DFT results

We ran r2SCAN on AcAg2BSe3S (space group P1, #1) and found that its cell volume (8 atoms) is 178.6 Å³.

When In3Ga3As4Sb2 (space group P3m1, #156) is calculated with N12, the cell volume (Z = 1) is 328.8 Å³.

When Mg3CdO4 (space group Pmn21, #31) is calculated with HSE06, the cell volume is 204.8 Å³, the number of formula units Z is 2 and the volume per atom is 12.80 Å³.

When Sr8PN3I4 (space group R-3m, #166) is calculated with r2SCAN, the cell volume (hexagonal axes) is 1393 Å³ and the number of formula units Z is 3.